Calculations on NiWO4 (space group I4_1/a) with r2SCAN+U yield a cell volume of 271.4 Å³, a number of atoms in the cell of 24 and a volume per atom of 11.31 Å³.
With r2SCAN+rVV10, we obtain for TeS2 (space group R-3m) a cell volume (hexagonal axes) of 224.5 Å³ and a number of formula units Z of 3.
With r2SCAN+U, we obtain for NaNiB3O7 (space group Cmme) a cell volume (Z = 4) of 400.8 Å³.
With rVV10, we obtain for Sn2GeCdSe4 (space group Pm) a cell volume of 216.5 Å³, a number of formula units Z of 1 and a volume per atom of 27.07 Å³.
Calculations on Sc2HfRh2 (space group P-3m1) with MACE-MPA-0 (machine-learned potential) yield a cell volume (Z = 1) of 99.80 Å³.
With PET-OMat-S (machine-learned potential), we obtain for Co2Pd2Fe (space group I4mm) a cell volume of 129.6 Å³ and a number of formula units Z of 2.
With LDA, we obtain for Ti2CIn (space group P6_3/mmc) a cell volume of 114.1 Å³ and a number of formula units Z of 2.
Calculations on AgInGeSe4 (space group I-4) with r2SCAN+rVV10 yield a cell volume of 363.3 Å³, a number of formula units Z of 2 and a volume per atom of 25.95 Å³.
With r²SCAN, we obtain for Gd3AlO (space group P4/mbm) a cell volume (10 atoms) of 221.7 Å³.
Calculations on zinc-blende ZnS (space group F-43m) with MACE-MPA-0+D3(BJ) (machine-learned potential) yield a cell volume (8 atoms) of 155.9 Å³ and a volume per atom of 19.49 Å³.
Calculations on Na6H2ClF3 (space group Cm) with PBEsol yield a cell volume (Z = 2) of 348.3 Å³.
Calculations on ZrAl2Si (space group Cmcm) with r²SCAN yield a cell volume of 266.3 Å³ and a number of formula units Z of 4.
Calculations on ZrTaRh2 (space group P4/mmm) with HISS yield a cell volume of 67.03 Å³ and a number of atoms in the cell of 4.
With HSE06, we obtain for SrB5C2N2H3 (space group P1) a cell volume (13 atoms) of 122.2 Å³ and a volume per atom of 9.400 Å³.
Calculations on In5ScN6 (space group P31m) with GFN1-xTB (tight binding) yield a cell volume of 175.2 Å³, a number of formula units Z of 1 and a volume per atom of 14.60 Å³.
Calculations on Mg8Pt2Si (space group Immm) with r²SCAN yield a cell volume (Z = 2) of 405.5 Å³.
Calculations on HfMn3P2 (space group C2/m) with r²SCAN yield a cell volume (Z = 6) of 480.2 Å³.
With r²SCAN, we obtain for TmHfF7 (space group P2_1) a cell volume (18 atoms) of 266.6 Å³ and a volume per atom of 14.81 Å³.
With r2SCAN+rVV10, we obtain for Zn23SnTe24 (space group P-4m2) a cell volume of 1380 Å³ and a number of atoms in the cell of 48.
Calculations on BeAg2SiTe3S (space group P1) with r²SCAN yield a cell volume of 204.8 Å³ and a number of formula units Z of 1.
Calculations on C13H19NO4 (space group P2_1) with r2SCAN+rVV10 yield a cell volume (Z = 2) of 586.1 Å³.
With HSE06, we obtain for chalcopyrite MgSiAs2 (space group I-42d) a cell volume of 374.7 Å³ and a number of atoms in the cell of 16.
Calculations on Pb3ZnSTe2Se (space group Pm) with HSE06 yield a cell volume of 250.2 Å³ and a number of atoms in the cell of 8.
Calculations on BiTlF6 (space group Fm-3m) with PET-OMat-S (machine-learned potential) yield a cell volume (Z = 4) of 712.0 Å³.
Calculations on LuNi2 Laves phase (space group Fd-3m) with PET-OMAD-S (machine-learned potential) yield a cell volume of 340.4 Å³ and a number of atoms in the cell of 24.
With MACE-MPA-0+D3(BJ) (machine-learned potential), we obtain for BaLa2TiO6 (space group R3) a cell volume (hexagonal axes, 30 atoms) of 484.9 Å³.
Calculations on Os2Si3 (space group Pbcn) with PBE0 yield a cell volume (40 atoms) of 553.6 Å³ and a volume per atom of 13.84 Å³.
Calculations on Pt (space group Fm-3m) with PBE yield a cell volume of 62.45 Å³ and a number of atoms in the cell of 4.
Calculations on TaPtZn2 (space group P4mm) with PBEsol yield a cell volume (Z = 1) of 58.98 Å³.
Calculations on Na2InAlTe4 (space group I-4) with PBEsol yield a cell volume (16 atoms) of 563.2 Å³.
Calculations on MgZn2HgSeTe3 (space group Pm) with PBEsol yield a cell volume of 233.5 Å³, a number of formula units Z of 1 and a volume per atom of 29.19 Å³.
With MACE-MPA-0 (machine-learned potential), we obtain for LaCuOSe (space group P4/nmm) a cell volume of 147.2 Å³ and a number of atoms in the cell of 8.